DFT results

K3NS2O6·H2O (P-1), (01-1) surface, ending in O over 2 O, from the bulk band edges by HSE → CBM depth below vacuum 0.1 eV
ZrAu4 (I4/m) by PBEsol+SOC → electronic density of states near the Fermi level (within about 0.2 eV) 0.389 states/eV per atom
Ti3Ir (P4/mmm) by r²SCAN → formation enthalpy -0.6 eV/atom
PrRh3C (Pm-3m) by HSE → Seebeck coefficient S (undoped, DOS scattering, 300 K) 4 μV K⁻¹, Seebeck coefficient S (undoped, DOS scattering, 600 K) 8 μV K⁻¹, Seebeck coefficient S (undoped, DOS scattering, 900 K) 13 μV K⁻¹
Ba2CaPuO6 (C2/m) by r2SCAN shifted to the HSE06 gap → computed energy difference ΔE (absorption onset minus band gap) 0.21 eV, direct optical absorption onset E_onset at 10 μm⁻¹ 4.19 eV, direct absorption coefficient at 589 nm 0.00 per μm, limiting efficiency of a 0.5-micrometre-thick solar cell based on the direct absorption spectrum 2.7 %
ordered Ga0.25Al0.75N (Cm) by r²SCAN → max. EO coefficient rij 1.80 pm/V, maximum n³r 17.7 pm/V, largest electro-optic n³r normalised to the permittivity along the field 1.89 pm/V
LaCo2As3 (Pbcm) by r2SCAN+rVV10 → magnetic moment per atom 0.0 μB/atom
palmierite-type Ba3P2O8(0001)/hexagonal WS2(0001) junction by r2SCAN+rVV10 → work of separation per unit area 0.331 J/m², shortest distance across the interface 3.50 angstrom, interfacial dipole energy -0.530 eV
Bi(0001) on Ti-ended TiB2(0001) by r2SCAN+rVV10 → interface separation energy 2.51 J/m², W_adh (upper limit 2 × metal surface energy) 0.62 J/m², contact angle (CA) 0 deg, film–substrate separation 2.29 angstrom
Fe3Co (Pmma) by r²SCAN → volume 11 A^3/atom
4H-tin diselenide by HSE06+D3 → average electron effective mass 0.32 mₑ [experiment: SnSe2 (trigonal, P-3m1): electron mass 2.9 m_e (density-of-states)]
Rb2NaAcCl6 (P21/c) by r2SCAN+rVV10 → Na–Cl nearest-neighbor distance 2.75 angstrom, Ac–Cl nearest-neighbor distance 2.86 angstrom, Rb–Cl nearest-neighbor distance 3.27 angstrom
KNaAl2O(AsO4)2 (Pnma) by r²SCAN → E above hull 9 meV atom⁻¹, cohesion energy 4.94 eV/atom, calculated density 3.53 g/cm3
SrBiCdFeO6 (P21) by r2SCANh → electronic band gap (r2SCANh hybrid meta-GGA) 1.69 eV, difference between the direct and fundamental band gaps (r2SCANh) 0.00 eV
Bi2O(SO4)2 (P-1), (001) surface, O-terminated, with O and O beneath, from the bulk band edges by HSE → surface ionization potential 8.6 eV
Sc5HfAl2 (Pbam) by r²SCAN → volume magnetization μ0M 0.24 T, spin polarization at the Fermi level 26 %
B5PAs3Sb (R3m), +1% biaxial strain in the (0001) plane by GFN1-xTB (tight binding) → computed band gap 1.1 eV
C32H37BrO5 (P1) by r2SCAN+rVV10 → volume 9 A^3/atom
BiCd4O(BO3)3 (Cm) by r²SCAN (remark: has imaginary modes) → electronic contribution to the dielectric constant 4.00, index of refraction 2.00, birefringence 0.046, normal-incidence reflectivity from ε∞ 0.111, clamped-ion polarisability 26.2 Å³ per formula unit, highest polar LO phonon frequency 1342 cm^-1
C18H16N4O (C2/c) by r²SCAN → r²SCAN bandgap excluding SOC 3.08 eV
Al4CN2O (I-42m) by TM → computed band gap 2.0 eV
LaPdAu2Zn2 (Cmmm) by r²SCAN → N_5d(EF) of La in states/(eV·La atom) 1.12, N_4f(EF) of La in states/(eV·La atom) 0.10, N_4d(EF) of Pd in states/(eV·Pd atom) 0.31, N_5d(EF) of Au in states/(eV·Au atom) 0.094, N_3d(EF) of Zn in states/(eV·Zn atom) 0.011
CeNi2Si2 (I4/mmm) by r²SCAN → computed band gap 0.0 eV [experiment: band gap 0 eV (a metal, no gap)]
PtAu6In (Amm2) by r²SCAN → N_5d(EF) of Pt in states/(eV·Pt atom) 0.40, N_5d(EF) of Au in states/(eV·Au atom) 0.11, N_5s(EF) of In in states/(eV·In atom) 0.10, N_5p(EF) of In in states/(eV·In atom) 0.48
NbMn4Al (F-43m) by HSE → magnetic moment per atom 2.3 μB/atom
Zr3Ti2Zn (P4/mmm) by BEEF-vdW → lowest ω_opt(Γ) (< 0 if imaginary) 81.57 cm^-1
Cs2CaInSb2 (Ibam) by r2SCAN+rVV10 → N(EF) 0.23 per eV per atom
CrRh6Ag (P4/mmm) by PBEsol+DMFT → largest long-lived d-shell local moment in the paramagnetic state 0.842 μ_B, highest instantaneous on-site magnetic moment of the d electrons 2.272 μ_B, quasiparticle mass renormalization 1.363
Mg4VO5 (I4/m), start: r²SCAN by G₀W₀@r2SCAN → r2SCAN+G0W0 band gap 3.58 eV, smallest same-spin direct gap from G0W0 on top of r²SCAN 3.58 eV, energy separation between spin-up and spin-down conduction band edges from one-shot GW on r2SCAN 0.00 eV, spin splitting ΔE_VBM (G₀W₀/r²SCAN) 0.00 eV
Sc2Cr4Ni3C3 (C2/c) by r²SCAN → (ρλ)_max (worst transport axis) 39.9 ×10⁻¹⁶ Ω m², spin polarization of the current -28 %
Pt7Ga2Sn (I4/mmm) by r²SCAN → electric field gradient Vzz at Ga 0.27 ×10²¹ V/m², gallium electric field gradient (EFG) asymmetry parameter 0.00, magnitude of the Ga quadrupole coupling constant 1.13 MHz, highest ν_NQR(Ga) 0.567 MHz, electric field gradient Vzz at Sn -1.98 ×10²¹ V/m², tin electric field gradient (EFG) asymmetry parameter 0.00
Zr2WGe6 (C222) by HSEsol → electronic density of states near the Fermi level (within about 0.2 eV) 0.195 states/eV per atom